## Cl<sub>8</sub>CsH<sub>2</sub>Te [P-1, no. 2]
r2SCAN+rVV10 results
cell volume V: 307.6 Å³
number of formula units Z: 1
volume per atom: 25.63 Å³

## AgAlSe<sub>4</sub>Si [I-4, no. 82]
HSE06 results
cell volume (14 atoms): 348.0 Å³
volume per atom: 24.86 Å³

## PbS<sub>2</sub>Sn [Pmmm, no. 47]
PBEsol results
unit cell volume: 296.4 Å³
number of atoms in the cell: 12

## MoSeTe [P6<sub>3</sub>mc, no. 186]
LDA results
volume of the unit cell: 129.5 Å³
number of formula units Z: 2